When Zn2AuGaTe4 in I-42m is calculated with r2SCAN+rVV10, the size of the Ga NMR quadrupolar coupling C_Q is 3.69 MHz, the frequency of the uppermost Ga NQR line is 1.84 MHz, the electric field gradient (EFG) V_zz at tellurium nuclei is 17.7 ×10²¹ V/m² and the electric field gradient asymmetry η at the tellurium nucleus is 0.25.
When Ir2PdZn6 in P-31m is calculated with DFT-r2SCAN, the size of the Zn NMR quadrupolar coupling C_Q is 10.3 MHz and the frequency of the uppermost Zn NQR line is 2.82 MHz.
When RbLiThTe3 in Cmcm is calculated with r2SCAN+rVV10, the size of the Li NMR quadrupolar coupling C_Q is 0.035 MHz, the frequency of the uppermost Li NQR line is 0.019 MHz, the electric field gradient (EFG) V_zz at thorium nuclei is -7.45 ×10²¹ V/m², the electric field gradient asymmetry η at the thorium nucleus is 0.96, the size of the Th NMR quadrupolar coupling C_Q is 560 MHz and the frequency of the uppermost Th NQR line is 149 MHz.
We ran DFT-r2SCAN on Ba2Au3Zn4Ga in P-4m2 and found that its size of the Ga NMR quadrupolar coupling C_Q is 22.9 MHz and its frequency of the uppermost Ga NQR line is 11.5 MHz.
When CsLaHgI6 in C2 is calculated with r2SCAN+rVV10, the size of the La NMR quadrupolar coupling C_Q is 46.0 MHz and the frequency of the uppermost La NQR line is 9.84 MHz.
When C17H13NO in P-1 is calculated with r2SCAN+rVV10, the size of the N NMR quadrupolar coupling C_Q is 1.92 MHz and the frequency of the uppermost N NQR line is 1.84 MHz.
When Zr4NbIn3 in I4/mcm is calculated with DFT-r2SCAN, the size of the Nb NMR quadrupolar coupling C_Q is 24.2 MHz and the frequency of the uppermost Nb NQR line is 4.04 MHz.
When C6H5Cl2NO in P21/c is calculated with r2SCAN+rVV10, the size of the N NMR quadrupolar coupling C_Q is 0.925 MHz and the frequency of the uppermost N NQR line is 0.735 MHz.
We ran DFT-r2SCAN on ScMgInSn in Pmmm and found that its size of the Mg NMR quadrupolar coupling C_Q is 3.42 MHz, its frequency of the uppermost Mg NQR line is 0.971 MHz, its electric field gradient (EFG) V_zz at indium nuclei is -13.1 ×10²¹ V/m², its electric field gradient asymmetry η at the indium nucleus is 0.61, its size of the In NMR quadrupolar coupling C_Q is 245 MHz and its frequency of the uppermost In NQR line is 39.5 MHz.
We ran r2SCAN+rVV10 on NaGdPo2 in R-3m and found that its size of the Gd NMR quadrupolar coupling C_Q is 11.7 MHz, its frequency of the uppermost Gd NQR line is 5.86 MHz, its electric field gradient (EFG) V_zz at polonium nuclei is 0.74 ×10²¹ V/m² and its electric field gradient asymmetry η at the polonium nucleus is 0.03.
When CaNi4Ge2 in P42/mnm is calculated with DFT-r2SCAN, the size of the Ni NMR quadrupolar coupling C_Q is 4.19 MHz, the frequency of the uppermost Ni NQR line is 2.23 MHz, the electric field gradient (EFG) V_zz at germanium nuclei is 6.14 ×10²¹ V/m², the electric field gradient asymmetry η at the germanium nucleus is 0.42, the size of the Ge NMR quadrupolar coupling C_Q is 29.1 MHz and the frequency of the uppermost Ge NQR line is 4.78 MHz.
When Rb2LiAsI6 in I4 is calculated with r2SCAN+rVV10, the size of the Li NMR quadrupolar coupling C_Q is 0.029 MHz, the frequency of the uppermost Li NQR line is 0.014 MHz, the electric field gradient (EFG) V_zz at arsenic nuclei is 0.99 ×10²¹ V/m², the electric field gradient asymmetry η at the arsenic nucleus is 0.00, the size of the As NMR quadrupolar coupling C_Q is 7.42 MHz and the frequency of the uppermost As NQR line is 3.71 MHz.
When MnNi2Cu in P4/mmm is calculated with DFT-r2SCAN, the size of the Ni NMR quadrupolar coupling C_Q is 2.01 MHz, the frequency of the uppermost Ni NQR line is 1.13 MHz, the electric field gradient (EFG) V_zz at copper nuclei is -0.40 ×10²¹ V/m², the electric field gradient asymmetry η at the copper nucleus is 0.00, the size of the Cu NMR quadrupolar coupling C_Q is 2.15 MHz and the frequency of the uppermost Cu NQR line is 1.08 MHz.
We ran DFT-r2SCAN on HfTiCAs in P63mc and found that its size of the As NMR quadrupolar coupling C_Q is 37.6 MHz and its frequency of the uppermost As NQR line is 18.8 MHz.
We ran DFT-r2SCAN on Ti6Co2N in P21/c and found that its size of the N NMR quadrupolar coupling C_Q is 0.261 MHz and its frequency of the uppermost N NQR line is 0.226 MHz.
When Ba2LaS3 in P-3m1 is calculated with r2SCAN+rVV10, the size of the La NMR quadrupolar coupling C_Q is 18.8 MHz and the frequency of the uppermost La NQR line is 4.03 MHz.
We ran DFT-r2SCAN on CaLa2Mg in Immm and found that its size of the La NMR quadrupolar coupling C_Q is 77.7 MHz, its frequency of the uppermost La NQR line is 15.3 MHz, its electric field gradient (EFG) V_zz at magnesium nuclei is 0.19 ×10²¹ V/m², its electric field gradient asymmetry η at the magnesium nucleus is 0.97, its size of the Mg NMR quadrupolar coupling C_Q is 0.904 MHz and its frequency of the uppermost Mg NQR line is 0.240 MHz.
We ran DFT-r2SCAN on EuGa2O(BO3)2 in C2 and found that its size of the Ga NMR quadrupolar coupling C_Q is 34.8 MHz, its frequency of the uppermost Ga NQR line is 17.6 MHz, its electric field gradient (EFG) V_zz at boron nuclei is 2.66 ×10²¹ V/m², its electric field gradient asymmetry η at the boron nucleus is 0.03, its size of the B NMR quadrupolar coupling C_Q is 2.61 MHz and its frequency of the uppermost B NQR line is 1.31 MHz.
We ran r2SCAN+U on InTi2F8 in Immm and found that its size of the Ti NMR quadrupolar coupling C_Q is 2.49 MHz and its frequency of the uppermost Ti NQR line is 0.532 MHz.
When ScZr2Co9 in R-3m is calculated with DFT-r2SCAN, the size of the Zr NMR quadrupolar coupling C_Q is 10.7 MHz and the frequency of the uppermost Zr NQR line is 3.22 MHz.
We ran DFT-r2SCAN on RbBiCr2O8 in Pnna and found that its size of the Bi NMR quadrupolar coupling C_Q is 194 MHz, its frequency of the uppermost Bi NQR line is 32.1 MHz, its electric field gradient (EFG) V_zz at chromium nuclei is 1.94 ×10²¹ V/m², its electric field gradient asymmetry η at the chromium nucleus is 0.73, its size of the Cr NMR quadrupolar coupling C_Q is 7.03 MHz and its frequency of the uppermost Cr NQR line is 3.82 MHz.
When Sc3ZrO in P4/mmm is calculated with DFT-r2SCAN, the size of the O NMR quadrupolar coupling C_Q is 0.864 MHz and the frequency of the uppermost O NQR line is 0.259 MHz.
When RbThTe2Br in P21/m is calculated with r2SCAN+rVV10, the size of the Th NMR quadrupolar coupling C_Q is 431 MHz, the frequency of the uppermost Th NQR line is 129 MHz, the electric field gradient (EFG) V_zz at bromine nuclei is 7.51 ×10²¹ V/m², the electric field gradient asymmetry η at the bromine nucleus is 0.10, the size of the Br NMR quadrupolar coupling C_Q is 56.1 MHz and the frequency of the uppermost Br NQR line is 28.1 MHz.
We ran DFT-r2SCAN on SrTaIr2Al in I-4m2 and found that its size of the Ta NMR quadrupolar coupling C_Q is 670 MHz, its frequency of the uppermost Ta NQR line is 144 MHz, its electric field gradient (EFG) V_zz at aluminum nuclei is 0.61 ×10²¹ V/m², its electric field gradient asymmetry η at the aluminum nucleus is 0.00, its size of the Al NMR quadrupolar coupling C_Q is 2.18 MHz and its frequency of the uppermost Al NQR line is 0.653 MHz.
We ran DFT-r2SCAN on SrNi6Al12 in R-3m and found that its size of the Ni NMR quadrupolar coupling C_Q is 3.75 MHz and its frequency of the uppermost Ni NQR line is 2.03 MHz.
We ran DFT-r2SCAN on MgCr2Pd9 in P4/mmm and found that its size of the Cr NMR quadrupolar coupling C_Q is 0.774 MHz and its frequency of the uppermost Cr NQR line is 0.387 MHz.
When NaCa2RhO4 in Cmmm is calculated with DFT-r2SCAN, the size of the Ca NMR quadrupolar coupling C_Q is 2.78 MHz, the frequency of the uppermost Ca NQR line is 0.547 MHz, the electric field gradient (EFG) V_zz at rhodium nuclei is -3.11 ×10²¹ V/m² and the electric field gradient asymmetry η at the rhodium nucleus is 0.52.
We ran DFT-r2SCAN on Rb2Co3S4 in Ibam and found that its size of the S NMR quadrupolar coupling C_Q is 5.33 MHz and its frequency of the uppermost S NQR line is 2.70 MHz.
When K2C2O4·H2O in C2/c is calculated with DFT-r2SCAN, the size of the H NMR quadrupolar coupling C_Q is 0.223 MHz, the frequency of the uppermost H NQR line is 0.174 MHz, the electric field gradient (EFG) V_zz at carbon nuclei is 3.88 ×10²¹ V/m² and the electric field gradient asymmetry η at the carbon nucleus is 0.22.
We ran DFT-r2SCAN on CaCrZr2N4 in Cmcm and found that its size of the Cr NMR quadrupolar coupling C_Q is 8.38 MHz, its frequency of the uppermost Cr NQR line is 4.57 MHz, its electric field gradient (EFG) V_zz at zirconium nuclei is 3.09 ×10²¹ V/m², its electric field gradient asymmetry η at the zirconium nucleus is 0.32, its size of the Zr NMR quadrupolar coupling C_Q is 13.1 MHz and its frequency of the uppermost Zr NQR line is 3.86 MHz.
When HfTiCu2Sn4 in P4mm is calculated with DFT-r2SCAN, the size of the Ti NMR quadrupolar coupling C_Q is 10.9 MHz, the frequency of the uppermost Ti NQR line is 2.33 MHz, the electric field gradient (EFG) V_zz at copper nuclei is 0.21 ×10²¹ V/m², the electric field gradient asymmetry η at the copper nucleus is 0.20, the size of the Cu NMR quadrupolar coupling C_Q is 1.11 MHz and the frequency of the uppermost Cu NQR line is 0.557 MHz.
We ran r2SCAN+U on MgMn3CrO8 in Cm and found that its size of the Cr NMR quadrupolar coupling C_Q is 8.19 MHz and its frequency of the uppermost Cr NQR line is 4.35 MHz.